DFT results

## RuTa<sub>2</sub>Zr [P4mm, #99]
HSE06 results
atomic volume: 17.8 Å³/atom

## NiZrMg<sub>2</sub> [P4mm, #99]
r2SCAN results
imaginary part of the interband dielectric function at 3 eV: 17
imaginary part of the interband dielectric function at 5 eV: 5.7

## NdSF [P4/nmm]
revM06 results
total magnetic moment per atom: 1.00 Bohr magnetons per atom

## Cs4MnFe3O8 [P21/m]
HSE06 results
atomic volume: 18.8 Å³/atom

## InMgBa<sub>3</sub> [Cmcm, #63]
r2SCAN results
ħω_p: 2.34 eV
v<sub>F</sub>,rms: 3.86 ×10⁵ m/s
product of resistivity and mean free path: 37.2 ×10⁻¹⁶ Ω m²
minimum plasma energy ħω_p: 1.16 eV
maximum plasma frequency: 2.78 eV
ρλ product along the best axis: 26.0 ×10⁻¹⁶ Ω m²

## Cu<sub>2</sub>PtMg<sub>3</sub> [P-3m1, #164]
r2SCAN results
ħω_p: 7.07 eV
v<sub>F</sub>,rms: 9.98 ×10⁵ m/s
product of resistivity and mean free path: 10.1 ×10⁻¹⁶ Ω m²
minimum plasma energy ħω_p: 6.94 eV
maximum plasma frequency: 7.14 eV
ρλ product along the best axis: 9.91 ×10⁻¹⁶ Ω m²

## Rh<sub>3</sub>Sc<sub>3</sub>Ge<sub>2</sub>As [P-62m, #189]
r2SCAN results
N_3d(E<sub>F</sub>) of Sc in states/(eV·Sc atom): 0.41
N_4d(E<sub>F</sub>) of Rh in states/(eV·Rh atom): 0.50
N_4s(E<sub>F</sub>) of Ge in states/(eV·Ge atom): 0.029
N_4p(E<sub>F</sub>) of Ge in states/(eV·Ge atom): 0.10
N_4s(E<sub>F</sub>) of As in states/(eV·As atom): 0.016
N_4p(E<sub>F</sub>) of As in states/(eV·As atom): 0.32

## AlGa<sub>3</sub>Mg<sub>2</sub>O<sub>8</sub> [R3m, #160], -2.25% biaxial strain parallel to (0001), zero out-of-plane strain
DD-r2SCANH results
calculated energy band gap: 7.02 eV

## CuRhSc<sub>2</sub> [Pmma, #51]
r2SCAN results
bare intraband plasma frequency ħω_p: 4.65 eV
minimum unscreened ħω_p over polarizations: 3.75 eV
lowest bulk plasmon energy: 12.52 eV
plasmonic quality factor −ε<sub>1</sub>/ε<sub>2</sub> at 633 nm: 0.63
percentage of solar radiation absorbed by an opaque slab: 40 %
visible transmittance T<sub>vis</sub> at a film thickness of 10 nm: 47 %

## Pt<sub>3</sub>U<sub>3</sub>Sb<sub>4</sub> [I-43d, #220]
r2SCAN results
NN Pt–Sb separation: 2.75 angstrom
NN U–Pt separation: 3.00 angstrom

## Zn<sub>2</sub>ScSr [P4/mmm, #123]
r2SCAN results
nearest-neighbour Zn–Zn distance: 2.78 angstrom
NN Sc–Zn separation: 2.88 angstrom
NN Sr–Zn separation: 3.37 angstrom

## BiCu<sub>3</sub>Pd<sub>4</sub> [P4/mmm, #123]
r2SCAN results
worst-axis resistivity scaling figure of merit ρ<sub>0</sub> × λ: 18.0 ×10⁻¹⁶ Ω m²

## MnAc<sub>2</sub>SbS<sub>6</sub> [P2<sub>1</sub>/c, #14]
r2SCAN results
ħω_p: 0.87 eV
v<sub>F</sub>,rms: 2.35 ×10⁵ m/s
product of resistivity and mean free path: 183 ×10⁻¹⁶ Ω m²
minimum plasma energy ħω_p: 0.73 eV
maximum plasma frequency: 0.98 eV
ρλ product along the best axis: 168 ×10⁻¹⁶ Ω m²

## I-42d CuAlSe2(110) on F-43m ScPtSb(110)
r2SCAN+rVV10 with HSE06 band edges results
band offset VBM(CuAlSe<sub>2</sub>) − VBM(ScPtSb): -1.30 eV
band offset CBM(CuAlSe<sub>2</sub>) − CBM(ScPtSb): 0.232 eV

## Zn<sub>5</sub>Ni<sub>8</sub>Ti<sub>3</sub>(210) surface [Pm-3m, #221], without spin polarization
PBEsol results
surface formation energy: 2.18 J m⁻²

## Fe17Ni12 [I-43m]
r2SCAN results
ΔE<sub>f</sub>: -0.01 eV per atom

## V<sub>6</sub>BaO<sub>11</sub> [Cmcm, #63]
r2SCAN+U results
mean Bader atomic volume of barium: 21.0 Å³
mean Bader atomic volume of vanadium: 7.7 Å³
mean Bader atomic volume of oxygen: 11.7 Å³

## CrRbP<sub>2</sub>Se<sub>5</sub>S<sub>2</sub> [C2, #5]
r2SCAN+rVV10 results
maximum local spin magnetic moment μ<sub>spin</sub> within a sphere: 2.78 μ_B

## Be4AlO4N [P3m1]
HSE06 results
calculated energy band gap: 6.70 eV

## orthorhombic TiLa<sub>2</sub>O<sub>5</sub>, titanium-on-lanthanum antisite defect, Wyckoff position 4c at (0.1, 0.25, 0.22)
r2SCAN with HSE06 band edges results
(1+/0) CTL above the VBM: 3.72 eV
donor ionization energy (1+/0): 1.41 eV
acceptor ionization energy (0/1−): 4.52 eV
(0/1−) CTL below the CBM: 0.60 eV

## NbSb<sub>3</sub>O<sub>8</sub> [Pc, #7]
r2SCAN shifted to the HSE06 gap results
optical absorption edge at 1 μm⁻¹ (direct transitions only): 3.59 eV
calculated absorption onset energy minus bandgap: 0.45 eV
optical absorption edge at 10 μm⁻¹ (direct transitions only): 3.89 eV
coefficient of direct absorption for 589 nm light: 0.00 per μm
ideal solar conversion efficiency of a 0.5 micron thick PV cell without phonon-assisted absorption: 0.9 %

## HgMg<sub>2</sub>S<sub>3</sub> [Fdd2, #43], mercury-on-sulfur antisite defect, site 16b, x/a = 0.01, y/b = 0.42, z/c = 0.88
r2SCAN with HSE06 band edges results
(0/2−) CTL above the VBM: 2.56 eV
(0/2−) CTL below the CBM: 0.18 eV

## Ba2IrO6 [Fm-3m], neutral Ba vacancy, 72-atom cell, from the pure elements
BEEF-vdW results
remark: doubtful: it includes the strain energy of another functional's geometry
defect formation enthalpy ΔH<sub>f</sub>: 8.28 eV

## a-Zr<sub>0.58</sub>Ta<sub>0.36</sub>Ti<sub>0.06</sub>O<sub>2.18</sub>
r2SCAN+rVV10 results
remark: a learned potential made the glass; this method failed its lab check; its conductivities tend to be low
Allen–Feldman κ at 100 K: 0.422 W m-1 K-1
Allen–Feldman κ at 150 K: 0.596 W m-1 K-1
Allen–Feldman κ at 200 K: 0.724 W m-1 K-1
Allen–Feldman κ at 250 K: 0.816 W m-1 K-1
Allen–Feldman κ at 400 K: 0.968 W m-1 K-1
Allen–Feldman κ at 500 K: 1.02 W m-1 K-1